DFT results

1. Zr2CuGe (P4/mmm, #123): MACE-MPA-0 (machine-learned potential) lowest optical phonon frequency at Γ (imaginary shown as negative) -39.82 cm^-1
2. Mg4STe3 (Cm, #8): PET-OMat-S (machine-learned potential) lowest optical phonon frequency at Γ (imaginary shown as negative) 40.16 cm^-1